Computed values

DFT (PBEsol) run on Ti8Fe2InGa5 (I4/mmm) finished: unit cell volume = 478.3 Å³, number of formula units Z = 2
DFT (PBEsol) run on α-caesium antimony chloride (P321, #150) finished: unit cell volume (Z = 1) = 455.0 Å³
DFT (r2SCAN) run on Tl2Zr3OF12 (R-3m) finished: cell volume V (hexagonal axes) = 1550 Å³, number of formula units Z = 6
r2SCAN+rVV10 run on gudmundite (FeSbS) finished: conventional cell volume (12 atoms) = 195.4 Å³
GFN1-xTB (tight binding) run on InGa₂BP₄ (P3m1, #156) finished: unit-cell volume = 165.2 Å³, number of atoms in the cell = 8, volume per atom = 20.65 Å³
PET-OMat-S (machine-learned potential) run on FeGa₂Al₆ intermetallic (P6̄2m, #189) finished: conventional cell volume (Z = 1) = 143.5 Å³
DFT (r2SCAN) run on In5AlAs2P2Sb2 (Pm) finished: unit cell volume = 344.8 Å³, number of formula units Z = 1
DFT (r2SCAN) run on Sc₂HfN (scandium hafnium nitride) (C2/m, #12) finished: volume of the conventional unit cell (Z = 36) = 2491 Å³
hybrid DFT (HSE06) run on Mn₅Ge (manganese germanide) (R32, #155) (remark: not the ground state; doubtful) finished: cell volume V (hexagonal axes) = 298.9 Å³, number of atoms in the cell = 18
DFT (PBEsol) run on RuTi₂ intermetallic (Fm3̄m, #225) finished: unit cell volume = 209.2 Å³, number of atoms in the cell = 12
DFT (PBEsol) run on CaHg₂Zn₂S₅ (calcium mercury zinc sulfide) (R3m, #160) finished: cell volume V (hexagonal axes, 30 atoms) = 706.9 Å³
DFT (r2SCAN) run on MgGa₂Te₄ (magnesium gallium telluride) (I4̄, #82) finished: unit cell volume (14 atoms) = 457.4 Å³, volume per atom = 32.67 Å³
PET-OMAD-S (machine-learned potential) run on GaAs (P63/mmc) finished: unit cell volume = 75.93 Å³, number of atoms in the cell = 4
DFT (PBEsol) run on Mg2AgAuS4 (Cmmm) finished: conventional cell volume = 320.5 Å³, number of formula units Z = 2
DFT (r2SCAN) run on ScBa₂TaO₆ (scandium barium tantalum oxide) (Amm2, #38) finished: volume of the unit cell = 281.4 Å³, number of formula units Z = 2, volume per atom = 14.07 Å³
HSEsol run on D022 vanadium trialuminide (I4/mmm, #139) finished: cell volume V (Z = 2) = 113.0 Å³
DFT (PBEsol) run on ordered Mg₀.₂₅Hg₀.₇₅O (Pm, #6) finished: unit-cell volume = 127.8 Å³, number of atoms in the cell = 8
HISS run on ordered Mg₀.₅Zn₁.₅OS (Pmm2, #25) finished: conventional cell volume (8 atoms) = 107.2 Å³
r2SCAN+rVV10 run on Cs₃Si₂Cl₁₁ (P4̄2m, #111) finished: unit cell volume (Z = 1) = 521.8 Å³, volume per atom = 32.61 Å³
DFT (PBEsol) run on Sc₃SiN (P4/mbm, #127) finished: cell volume V (Z = 2) = 158.7 Å³
MS-PBEl run on ordered Hf₀.₇₅Ti₀.₂₅O₂ (I4̄2m, #121) finished: conventional cell volume = 262.8 Å³, number of atoms in the cell = 24, volume per atom = 10.95 Å³
r2SCAN+U run on BaMnNbO₅ (barium manganese niobium oxide) (P1̄, #2) finished: volume of the unit cell = 648.0 Å³, number of formula units Z = 6
PET-MAD-S 1.6 (machine-learned potential) run on Ag₂CuSn intermetallic (Pmn2₁, #31) finished: unit cell volume (8 atoms) = 138.0 Å³
SevenNet-l3i5+D3(BJ) (machine-learned potential) run on SrO₂ (strontium dioxide) (I4/mmm, #139) finished: volume of the unit cell (6 atoms) = 84.03 Å³
DFT (r2SCAN) run on Li₂DyIO₆ (R3̄, #148) finished: unit cell volume (hexagonal axes) = 346.2 Å³, number of formula units Z = 3
PET-OMat-S (machine-learned potential) run on In₂NP (R3m, #160) finished: unit cell volume (hexagonal axes, Z = 6) = 503.2 Å³
BLYP run on tetragonal silver indium diselenide finished: unit-cell volume (Z = 4) = 495.0 Å³
DFT (r2SCAN) run on FrRb2Au3 (P4/mmm) finished: unit-cell volume = 218.6 Å³, number of formula units Z = 1
DFT (r2SCAN) run on MgAg4Au (C2/m) finished: cell volume = 208.4 Å³, number of formula units Z = 2
r2SCAN+rVV10 run on La5Bi2O12 (C2/m) finished: unit cell volume = 627.0 Å³, number of formula units Z = 2
DFT (r2SCAN) run on Sr₃Ca₁₂Al intermetallic (P4/mmm, #123) finished: cell volume (16 atoms) = 678.7 Å³
DFT (r2SCAN) run on Co₆AlGe (cobalt aluminum germanide) (P4/mmm, #123) finished: unit cell volume = 90.40 Å³, number of formula units Z = 1, volume per atom = 11.30 Å³